| crystal | space group | theory | electronic specific heat coefficient [mJ/(mol K²)] |
|---|---|---|---|
| Hf2VW3 | P4/mmm | PBEsol+DMFT | 19.410 |
| Co3CuSn4 | P3m1 | PBEsol+DMFT | 109.68 |